First-principles data

crystal; symmetry; method; result
SSb8Se5Te6; Cm; rev-vdW-DF2; "cell volume V 1180 Å³; number of atoms in the cell 40"
Zn2Mo3O8; P63mc; r2SCANh; cell volume V (Z = 2) 283.1 Å³
NaLi2Y3S6; C2/m; PET-OMAD-S (machine-learned potential); "cell volume V 492.1 Å³; number of atoms in the cell 24"
K2NbO6Sn; Fm-3m; MACE-MPA-0 (machine-learned potential); "cell volume V 557.1 Å³; number of formula units Z 4"
AlO3Sc; R3c; SevenNet-0 (machine-learned potential); cell volume V (hexagonal axes, Z = 6) 301.8 Å³
Ba6Se3Te2S; C2/m; MACE-MPA-0 (machine-learned potential); cell volume V (24 atoms) 932.9 Å³
NaPd3B; P6/mmm; r2SCAN+SOC; "cell volume V 147.4 Å³; number of formula units Z 2"
Hg2PbTe4Zn; Pmm2; HSE06 hybrid DFT; "cell volume V 291.2 Å³; number of atoms in the cell 8; volume per atom 36.40 Å³"
AgBaSi; P2_13; r2SCAN meta-GGA; "cell volume V 329.6 Å³; number of formula units Z 4; volume per atom 27.47 Å³"
CrB-type NiPr; -; HSE06+D3; "cell volume V (8 atoms) 166.3 Å³; volume per atom 20.79 Å³"
CoCu; P6_3/mmc; MACE-MPA-0 (machine-learned potential); "cell volume V 45.91 Å³; number of formula units Z 2"
CoCu5; P2/m; EAM (force field); cell volume V (Z = 1) 70.27 Å³